Simulation summary

Within LDA, Nb (Im-3m) is found to have a unit cell volume of 34.39 Å³ and a number of atoms in the cell of 2.